Computed values

Calculations on ZrCuAu2 (space group Pmmn) with r²SCAN yield a unit cell volume (Z = 2) of 136.6 Å³ and a volume per atom of 17.07 Å³.